Computed values

PBE predicts that Li3Y3FeSb2 (P-62m) has a unit-cell volume (9 atoms) of 199.9 Å³ and a volume per atom of 22.21 Å³. PBEsol gives IrPd$_2$NiSi$_4$ (Pm) a unit-cell volume of 220.7 Å³ and a number of formula units Z of 2. r2SCAN predicts that InBAl$_3$Sb$_5$ (Imm2) has a unit-cell volume of 562.7 Å³ and a number of atoms in the cell of 20. PBEsol gives VCrN (P$\bar{3}$1m) a unit-cell volume (Z = 6) of 175.3 Å³.